Computed values

Formula; Space group; Functional; Result
triclinic Mg2Y2O5; P-1, No. 2; r²SCAN; volume of the conventional unit cell (72 atoms) 897.1 Å³
monoclinic Sc3SiSe2; C2/c, No. 15; r²SCAN; "volume of the conventional unit cell (24 atoms) 492.0 Å³; volume per atom 20.50 Å³"
tetragonal SnFeMgO4; P4122, No. 91; r2SCAN+U; "volume of the conventional unit cell 329.6 Å³; number of formula units Z 4"
tetragonal ZrHf2CN2; I4mm, No. 107; SevenNet-0 (machine-learned potential); volume of the conventional unit cell (12 atoms) 146.2 Å³
LiLaTiO4; P4/nmm; PBE; "volume of the conventional unit cell 175.2 Å³; number of formula units Z 2"
Te4As3PS2; Cm; rVV10; volume of the conventional unit cell (20 atoms) 536.0 Å³
monoclinic Hf2ZrS2Se4; C2/m, No. 12; r2SCAN+rVV10; "volume of the conventional unit cell 440.8 Å³; number of formula units Z 2; volume per atom 24.49 Å³"
tetragonal ordered Si0.75Ge0.25; P-4m2, No. 115; MACE-MPA-0 (machine-learned potential); "volume of the conventional unit cell 84.26 Å³; number of atoms in the cell 4; volume per atom 21.07 Å³"